DFT results

[r²SCAN] Ni12GaB5 in Immm: convex hull distance ΔE_hull = 39 meV/atom, cohesive energy = 5.25 eV atom⁻¹, Fermi-level density of states = 0.44 per eV per atom, bare Sommerfeld coefficient = 18.7 mJ/(mol K²), calculated density = 8.33 g/cc
[r²SCAN] Zr5Ge3 in P63/mcm: convex hull distance ΔE_hull = 0.0 meV/atom, cohesive energy = 5.89 eV atom⁻¹, Fermi-level density of states = 0.42 per eV per atom, bare Sommerfeld coefficient = 7.84 mJ/(mol K²), calculated density = 7.04 g/cc [observed: density 7.29 g/cm³ (Mn5Si3 type, x-ray density)]
[r²SCAN] MgTi2Co2Ir2Al in P-4m2: convex hull distance ΔE_hull = 17 meV/atom, cohesive energy = 5.51 eV atom⁻¹, Fermi-level density of states = 0.28 per eV per atom, bare Sommerfeld coefficient = 5.36 mJ/(mol K²), calculated density = 9.84 g/cc, SOC-corrected formation energy = -0.708 eV atom⁻¹
[r²SCAN] bulk FeGa: volume change vs. the unreacted elements = -14.2 %, ΔH_f = -19.98 kJ/mol, reaction energy for formation from competing phases = 2.2 kJ/mol, Young's modulus of elasticity = 140 GPa, bulk modulus (K) = 130 GPa, G = 53 GPa
[PBEsol+DMFT] TaFeN4 in No. 18, constrained to the FeRuN4 lattice: coefficient of the T-linear term in the electronic heat capacity = 14.220 mJ/(mol K²)
[r²SCAN] CaLaRh2Ga4 in No. 38: convex hull distance ΔE_hull = 37 meV/atom, cohesive energy = 4.29 eV atom⁻¹, Fermi-level density of states = 0.45 per eV per atom, bare Sommerfeld coefficient = 8.40 mJ/(mol K²), calculated density = 7.05 g/cc
[harmonic phonons (r2SCAN+U, with PBEsol+U's Born charges)] Li2VO3 in C2/m: ratio of upper to lower edge of the lowest phonon band gap (r2SCAN+U, 1 if no gap) = 1, zero-point energy (r2SCAN+U) = 73.1 meV/atom, r2SCAN+U vibrational entropy S_vib at 298 K = 89.4 J/(mol K), harmonic lattice specific heat at T = 298 K at the r²SCAN+U level = 110.4 J/(mol K)
[r2SCAN, harmonic, at constant volume] C49 ZrSi2: harmonic phonon specific heat C_ph at 298 K using the r2SCAN functional = 65.4 J/(mol K) [observed: heat capacity 64.71 J/(mol K) (298.15 K)]